Simulation summary

Calculations on cubic Mo2Mn2C in Fd-3m, No. 227 with r2SCAN yield a net magnetic moment of 2.2 μB/formula unit.

Calculations on tetragonal UPdAs2 in P4/nmm, No. 129 with HSE06 (remark: another spin order may be lower) yield a net magnetic moment of 1.73 μB/formula unit.

Calculations on orthorhombic Ti3GaB2 in Pmmm, No. 47 with PBE yield a net magnetic moment of 0.00 μB/formula unit.

Calculations on tetragonal Fe2Rh4InGa in P4/mmm, No. 123 with r2SCAN yield a net magnetic moment of 8.95 μB/formula unit.

With PBEsol, we obtain for half-Heusler ZrNiGe a net magnetic moment of 0.00 μB/formula unit.

Calculations on cubic Ti9Pt7N2 in Pm-3m, No. 221 with r2SCAN (remark: the magnetic order is undecided) yield a net magnetic moment of 0.00 μB/formula unit.

Calculations on rhombohedral LiFeAl10O17 in R3m, No. 160 with r2SCAN (remark: another spin order may be lower) yield a net magnetic moment of 4.99 μB/formula unit.

With PBEsol, we obtain for cubic VReFe4 in F-43m, No. 216 (remark: another spin order may be lower) a net magnetic moment of 3.43 μB/formula unit.

Calculations on Y2GeI2 in P3m1 with r²SCAN+rVV10 yield a net magnetic moment of 0.00 μB/formula unit.

Calculations on monoclinic Li2TiV2O6 in C2/m, No. 12 with r²SCAN+U yield a net magnetic moment of 0.00 μB/formula unit.

With PBE, we obtain for A15 vanadium-gallium (remark: doubtful) a net magnetic moment of 0.00 μB/formula unit.

With r²SCAN+rVV10, we obtain for alpha-PdSn2 a net magnetic moment of 0.00 μB/formula unit.

Calculations on CdNi2O4 in Fd-3m with PBEsol+U (remark: another spin order may be lower) yield a net magnetic moment of 2.00 μB/formula unit.

With PBE, we obtain for tetragonal EuNi2Ge2 in I4/mmm, No. 139 (remark: other calculations of this phase find no net moment) a net magnetic moment of 6.89 μB/formula unit.

With r2SCAN, we obtain for trigonal dinickel silicide in P-3m1, No. 164 a net magnetic moment of 0.00 μB/formula unit.

With r2SCAN, we obtain for cubic Co2ZrIn in Fm-3m, No. 225 a net magnetic moment of 0.00 μB/formula unit.

With PBEsol, we obtain for full-Heusler Co2FeAl a net magnetic moment of 4.94 μB/formula unit.

With r2SCAN, we obtain for trigonal SrMnZnAs2 in P3m1, No. 156 a net magnetic moment of 0.00 μB/formula unit.

Calculations on tetragonal Mn2FeGa3 in P4/mmm, No. 123 with r2SCAN yield a net magnetic moment of 0.00 μB/formula unit.

With r²SCAN+rVV10, we obtain for rhombohedral Zr2AsTe2 in R-3m, No. 166 a net magnetic moment of 0.00 μB/formula unit.

Calculations on CoCrO4 in I41md with r²SCAN+U yield a net magnetic moment of 1.00 μB/formula unit.

Calculations on rhombohedral SnGe3S4 in R3, No. 146 with HSEsol yield a net magnetic moment of 0.00 μB/formula unit.

Calculations on rhombohedral W3Si2O13 in R-3, No. 148 with r2SCAN yield a net magnetic moment of 0.00 μB/formula unit.

With LDA, we obtain for La2TiFeO6 in Fm-3m (remark: another spin order may be lower) a net magnetic moment of 3.85 μB/formula unit.